DFT results

## TaMoSe₂S₂ in P6̄m2
PBEsol results
resistivity at 300 K of a square wire 8 nm wide, with spin-orbit coupling: 152 μΩ cm

## Tl₂In in P6₃/mmc
PBEsol results
resistivity at 300 K of a square wire 8 nm wide, with spin-orbit coupling: 24.0 μΩ cm